Simulation summary

Task: estimate the DFT-PBEsol result for m-ZrO₂.
Answer: unit-cell volume (12 atoms) 138.6 Å³ and volume per atom 11.55 Å³

Q: What does SCAN+rVV10 give for Rb₂TeO₄ (I4/mmm)?
A: The unit-cell volume is 222.1 Å³ and the number of formula units Z is 2.

Task: estimate the PET-OMat-S (machine-learned potential) result for NbS (Cm).
Answer: volume of the conventional unit cell 134.9 Å³, number of atoms in the cell 8 and volume per atom 16.86 Å³

Q: What does DFT (LDA) give for Zr₂NbRu₃Si₃ (Amm2)?
A: The unit cell volume (Z = 2) is 270.4 Å³.

Task: estimate the hybrid DFT (HSE06) result for SrCaHg4 (Cm).
Answer: cell volume V (12 atoms) 329.0 Å³

Task: estimate the DFT-PBEsol result for cubic perovskite LaScO3 (Pm-3m).
Answer: unit cell volume 65.21 Å³ and number of atoms in the cell 5

Q: What does r2SCAN+U give for MgGaCrO₄ (P4₁22)?
A: The cell volume V is 290.6 Å³ and the number of formula units Z is 4.

Task: estimate the DFT (r2SCAN) result for Ba₆Ca₇ (R3̄m).
Answer: volume of the conventional unit cell (hexagonal axes) 2176 Å³, number of atoms in the cell 39 and volume per atom 55.79 Å³

Q: What does PET-OMAD-S (machine-learned potential) give for RbO3I (R3m)?
A: The unit cell volume (hexagonal axes, 15 atoms) is 266.9 Å³ and the volume per atom is 17.80 Å³.

Task: estimate the DFT (r2SCAN) result for YSc₃GaN₅ (R3m).
Answer: cell volume V (hexagonal axes) 348.2 Å³ and number of atoms in the cell 30

Q: What does DFT-PBEsol give for ordered Sn₀.₅Si₀.₅O₂ (C222₁)?
A: The unit cell volume (24 atoms) is 390.0 Å³ and the volume per atom is 16.25 Å³.

Q: What does DFT (r2SCAN) give for Sr₂Ir₃ZnGe₄ (P4̄m2)?
A: The unit cell volume is 191.5 Å³, the number of atoms in the cell is 10 and the volume per atom is 19.15 Å³.

Q: What does DFT-PBE give for ZrIr (P6₃/mmc)?
A: The unit cell volume is 80.56 Å³, the number of formula units Z is 2 and the volume per atom is 20.14 Å³.

Task: estimate the DFT (r2SCAN) result for SiN₂O₇ (P6₃/m).
Answer: unit cell volume 193.2 Å³ and number of atoms in the cell 20

Q: What does DFT (r2SCAN) give for LaBr₃(ClO₂)₂ (C2/m)?
A: The unit-cell volume (20 atoms) is 420.4 Å³.

Q: What does PW91 give for wurtzite ZnO (P6₃mc)?
A: The conventional cell volume is 48.56 Å³ and the number of atoms in the cell is 4.

Task: estimate the DFT (r2SCAN) result for KYCu2As2 (P-3m1).
Answer: unit-cell volume 130.4 Å³ and number of formula units Z 1

Task: estimate the PET-OMAD-S (machine-learned potential) result for ordered Al₀.₅In₀.₅Sb (P4̄m2).
Answer: volume of the unit cell 126.9 Å³ and number of atoms in the cell 4

Task: estimate the DFT (r2SCAN) result for LiSnS₂ (R3̄m).
Answer: unit cell volume (hexagonal axes) 233.4 Å³ and number of atoms in the cell 12

Q: What does hybrid DFT (HSE06) give for Sc₆MoO₁₂ (R3̄)?
A: The cell volume (hexagonal axes) is 641.2 Å³, the number of formula units Z is 3 and the volume per atom is 11.25 Å³.

Q: What does mBEEF give for Pd₆Mg₂B (Fm3̄m)?
A: The conventional cell volume is 513.5 Å³, the number of atoms in the cell is 36 and the volume per atom is 14.27 Å³.

Q: What does OFR2 give for Sr3GeO (Imma)?
A: The conventional cell volume is 504.2 Å³ and the number of formula units Z is 4.

Task: estimate the r2SCAN+U result for CoCr₄O₁₀ (P4₂/mnm).
Answer: volume of the conventional unit cell (Z = 2) 278.4 Å³

Task: estimate the DFT (LDA) result for α-CF₄.
Answer: unit cell volume 219.7 Å³ and number of atoms in the cell 20

Q: What does r2SCAN+rVV10 give for NaOH·2H₂O (Pmn2₁)?
A: The unit cell volume (18 atoms) is 162.4 Å³.

Q: What does r2SCAN+U+rVV10 give for TiCF₇ (P2₁)?
A: The unit cell volume is 860.4 Å³ and the number of formula units Z is 8.

Q: What does SevenNet-0+D3(BJ) (machine-learned potential) give for Mg₄SnSiO₈ (F4̄3m)?
A: The unit cell volume is 585.6 Å³ and the number of formula units Z is 4.

Task: estimate the GAM result for AgNiP (P-6m2) (remark: doubtful: it relaxed to a cell whose proportions differ from the given one's by over 8%).
Answer: volume of the conventional unit cell (Z = 1) 47.10 Å³

Task: estimate the r2SCANh result for Bi₇As₉O₂₄ (P1).
Answer: cell volume V (40 atoms) 650.0 Å³ and volume per atom 16.25 Å³

Q: What does MS0 give for Mg₂NF (I4₁/amd)?
A: The unit-cell volume is 174.2 Å³ and the number of atoms in the cell is 16.

Q: What does DFT (r2SCAN) give for Ba2V2OSe2F2 (I4/mmm)?
A: The volume of the conventional unit cell is 343.6 Å³ and the number of formula units Z is 2.

Task: estimate the DFT-PBEsol result for LaSeF (R3̄m).
Answer: cell volume V (hexagonal axes) 438.9 Å³, number of formula units Z 6 and volume per atom 24.38 Å³